Simulation summary

K4I3Cl [Pm-3m, No. 221] | PET-OMAD-S (machine-learned potential) | volume of the unit cell: 322.5 Å³ | number of formula units Z: 1
Tl2BiP2S7 [C2/c, No. 15] | revTPSS | conventional cell volume (96 atoms): 2521 Å³ | volume per atom: 26.26 Å³
YInN2 [R-3m, No. 166] | PET-OMAD-S+D3(BJ) (machine-learned potential) | cell volume (hexagonal axes, Z = 3): 156.5 Å³
CaTi2N3 [Pmmn] | r2SCAN | volume of the unit cell (12 atoms): 140.5 Å³
Pd6InBBi [F-43m, No. 216] | PBEsol | unit-cell volume: 556.6 Å³ | number of formula units Z: 4
Cd2SeTe [Pmmn, No. 59] | OFR2 | unit cell volume (8 atoms): 198.6 Å³
SrGa3 [R-3m, No. 166] | BEEF-vdW | unit-cell volume (hexagonal axes): 297.3 Å³ | number of atoms in the cell: 12
Ti5MoSb2 [P42/mcm, No. 132] | r2SCAN | cell volume (16 atoms): 277.8 Å³ | volume per atom: 17.36 Å³
MgSc [R-3m] | PBEsol | unit cell volume (hexagonal axes): 139.9 Å³ | number of formula units Z: 3
NiPt5 [P4/mmm, No. 123] | LDA (remark: doubtful) | cell volume (6 atoms): 83.95 Å³
Ag11CuAl12Se12S12 [P1, No. 1] | HSEsol | conventional cell volume (Z = 1): 1057 Å³
NaTlRuF6 [F-43m] | r2SCAN | cell volume: 561.7 Å³ | number of formula units Z: 4
WB2 [R-3m, No. 166] | r2SCAN | unit-cell volume (hexagonal axes): 164.3 Å³ | number of formula units Z: 6
KLa2VO6 [C2/m, No. 12] | PBE+U | unit cell volume: 617.6 Å³ | number of atoms in the cell: 40
In2Ga3P5 [R3m, No. 160] | GFN1-xTB (tight binding) | unit-cell volume (hexagonal axes): 711.2 Å³ | number of atoms in the cell: 30
Bi4NiCoO8 [Pba2, No. 32] | r²SCAN+U | unit cell volume (Z = 2): 448.3 Å³
MgNb2B6 [P6/mmm, No. 191] | PET-OMat-S (machine-learned potential) | unit-cell volume (9 atoms): 83.74 Å³ | volume per atom: 9.305 Å³
Mn(IO3)2 [P21, No. 4] | r²SCAN+U | unit-cell volume: 279.7 Å³ | number of formula units Z: 2
ZnGa6GeP8 [P-42m, No. 111] | r2SCAN | volume of the unit cell: 322.6 Å³ | number of atoms in the cell: 16
Rb2KSc(BO3)2 [P-3m1] | r2SCAN | unit cell volume: 168.0 Å³ | number of atoms in the cell: 12
Mg2As2S4BrCl [Cm, No. 8] | vdW-DF3-opt1 | unit cell volume: 423.5 Å³ | number of formula units Z: 2
Ir2PtPdSi4 [Pm, No. 6] | PBEsol | unit-cell volume: 115.5 Å³ | number of formula units Z: 1
Sc2S3 [C2/m, No. 12] | PBEsol | volume of the conventional unit cell: 409.5 Å³ | number of atoms in the cell: 20
MnPt [Amm2, No. 38] | PET-OMat-S (machine-learned potential) (remark: not the ground state) | conventional cell volume: 181.2 Å³ | number of formula units Z: 6
Pb2Hg2SeTe3 [P-4m2] | HSE06 | volume of the unit cell: 315.0 Å³ | number of formula units Z: 1
Lu7ThV8O24 [Pm, No. 6] | r2SCAN | unit-cell volume (Z = 1): 442.8 Å³ | volume per atom: 11.07 Å³
PbSnS2 [P4/mmm] | PET-OMAD-S (machine-learned potential) | unit cell volume: 98.76 Å³ | number of atoms in the cell: 4 | volume per atom: 24.69 Å³
Li2BaTiSe4 [I-42m] | r²SCAN+rVV10 | unit cell volume: 414.4 Å³ | number of atoms in the cell: 16 | volume per atom: 25.90 Å³
Ce2CoIn8 [P4/mmm, No. 123] | r2SCAN | unit-cell volume: 265.4 Å³ | number of formula units Z: 1
In2AlGaSe4 [I-42m, No. 121] | HSE06 | unit cell volume: 419.4 Å³ | number of formula units Z: 2
In3B3N5As [Cm, No. 8] | PBEsol | unit cell volume: 309.6 Å³ | number of formula units Z: 2
AgBiO3 [C2/m] | HISS+SOC | volume of the conventional unit cell: 305.1 Å³ | number of formula units Z: 4